Simulation summary

anatase TiO2 (I41/amd) / DFT (r2SCAN) / unit cell volume (12 atoms): 137.5 Å³ / volume per atom: 11.46 Å³
intermetallic HfCuAg2 (P4/nmm) / DFT (r2SCAN) / unit cell volume (24 atoms): 408.2 Å³ / volume per atom: 17.01 Å³
intermetallic Co9Mn5 (P3m1) / DFT (PBEsol) / unit cell volume: 141.3 Å³ / number of atoms in the cell: 14
cesium chromium selenide (CsCrSe2) (R3m) / r2SCAN+rVV10 / unit cell volume (hexagonal axes): 310.8 Å³ / number of atoms in the cell: 12 / volume per atom: 25.90 Å³
LiGe2As3 (Imm2) / hybrid DFT (HSE06) / unit cell volume: 275.4 Å³ / number of formula units Z: 2
tungsten molybdenum vanadium sulfide (WMo2VS8) (Pm) / PBE+D3(BJ) / unit cell volume: 205.5 Å³ / number of formula units Z: 1 / volume per atom: 17.13 Å³
PdSnS (Pmn21) / r2SCAN+rVV10 / unit cell volume: 119.3 Å³ / number of atoms in the cell: 6 / volume per atom: 19.89 Å³
tolbachite (CuCl2) (C2/m) / PBE+D3(BJ) / unit cell volume (Z = 2): 129.2 Å³ / volume per atom: 21.54 Å³
titanium iridium oxide (TiIr2O7) (Cmmm) / r2SCAN+rVV10 / unit cell volume: 249.0 Å³ / number of atoms in the cell: 20 / volume per atom: 12.45 Å³
intermetallic IrCu (R-3m) / DFT (r2SCAN) / unit cell volume (hexagonal axes): 157.1 Å³ / number of formula units Z: 6
Zn4SSe3 (P3m1) / Stillinger-Weber (force field) / unit cell volume: 176.6 Å³ / number of formula units Z: 1 / volume per atom: 22.07 Å³
copper tin antimonide (CuSn2Sb3) (Cm) / DFT (PBEsol) / unit cell volume (Z = 4): 744.6 Å³
Cr(PO4)(OH) (P-1) / r2SCAN+U / unit cell volume: 163.5 Å³ / number of formula units Z: 2
titanium zirconium vanadium nitride (TiZrV2N4) (P3m1) / DFT (PBEsol) / unit cell volume: 89.86 Å³ / number of atoms in the cell: 8
intermetallic Sc3Ni6Sn5 (Immm) / DFT (r2SCAN) / unit cell volume (Z = 2): 472.6 Å³
CaAlSiN3 (Cc) / AM05 / unit cell volume: 280.8 Å³ / number of atoms in the cell: 24
PtSeTe (P3m1) / PBE+D3(BJ) / unit cell volume (3 atoms): 65.30 Å³
C7H7NO (P21/c) / r2SCAN+rVV10 / unit cell volume (64 atoms): 560.0 Å³
eta-AuSn4 (Ccce) / DFT (LDA) / unit cell volume: 491.4 Å³ / number of atoms in the cell: 20 / volume per atom: 24.57 Å³
intermetallic HfPtNiGa (P-6m2) / hybrid DFT (HSE06) / unit cell volume: 125.8 Å³ / number of atoms in the cell: 8
half-Heusler MnNiSb / r2SCAN+D3 / unit cell volume: 201.0 Å³ / number of atoms in the cell: 12
zinc beryllium selenide (Zn3BeSe4) (P-43m) / DFT (r2SCAN) / unit cell volume: 170.1 Å³ / number of formula units Z: 1
Sc2HfN (R-3m) / DFT (r2SCAN) / unit cell volume (hexagonal axes, 96 atoms): 1667 Å³ / volume per atom: 17.36 Å³
wurtzite InN (P63mc) / SevenNet-0 (machine-learned potential) / unit cell volume (Z = 2): 64.32 Å³ / volume per atom: 16.08 Å³